Formula & Symmetry & Case & Functional & Mean electron effective mass [electron masses] \\
\hline
Sc2CF2 & P-3m1 & - & GGA-PBEsol & 0.59 \\
K6V3Cl14 & P3 & - & r²SCAN+U+rVV10 & 3.20 \\
CdInGaGeN4 & I-4 & uniaxial ε_[100] = -3%, ε_⊥ = 0 & LAK & 0.15 \\
C8H16F4O2Te & P-1 & - & r²SCAN+rVV10 & 11.00 \\
Rb3Pd2Br7 & I4/mmm & - & r²SCAN+rVV10 & 1.20 \\
Na2Be2AsP & Imma & - & GGA-PBEsol & 0.50 \\
Ce2AcNpO8 & Pmmm & - & r²SCAN & 7.00 \\
Cs2PbNiCl6 & Fm-3m & - & r²SCAN+U+rVV10 & 4.30 \\
LaAlP2O6 & R-3m & 5 GPa & HSE & 0.59 \\
Rb2RuCl5F & I4mm & - & r²SCAN+rVV10 & 45.00 \\
YBr2F & Immm & - & r²SCAN+rVV10 & 0.77 \\
BaCa3Si10O6N12 & P1 & - & r²SCAN & 0.93 \\
K2PmDySe4 & P2/m & - & r²SCAN+rVV10 & 0.55 \\
RbKCo2Cl8 & P-1 & - & r²SCAN+U+rVV10 & 36.00 \\
In3GaAl2As2P4 & Cm & - & GGA-PBEsol & 0.09 \\
BaSiP2O8 & C2/m & - & r²SCAN & 0.53 \\